## FeNi$_{3}$Si$_{2}$ in P$\bar{6}$m2, no. 187
RPA@PBEsol results
remark: doubtful: it includes the strain energy of another functional's geometry
formation energy per atom: -0.29 eV/atom

## PuMgNi$_{2}$As$_{2}$ in P$\bar{3}$m1, no. 164
r2SCAN meta-GGA results
formation energy per atom: -0.74 eV/atom

## Ti$_{2}$BiS in R$\bar{3}$m, no. 166
r2SCAN meta-GGA results
formation energy per atom: -0.85 eV/atom

## ordered TiCd$_{0.75}$Hg$_{0.25}$ in I4/mmm, no. 139
MACE-MPA-0 (machine-learned potential) results
formation energy per atom: 0.02 eV/atom

## RbNa$_{2}$Np$_{3}$S$_{8}$ in Cm, no. 8
r²SCAN+rVV10 results
formation energy per atom: -1.57 eV/atom

## YAgGa in P6$_{3}$/mmc, no. 194
MS-PBEl results
formation energy per atom: -0.59 eV/atom

## SrCaNiGa in R3m, no. 160
DFT (PBEsol) results
formation energy per atom: -0.30 eV/atom

## zinc-blende CuCl in F$\bar{4}$3m, no. 216
B3LYP results
formation energy per atom: -0.71 eV/atom
measured: formation enthalpy -137.2 kJ/mol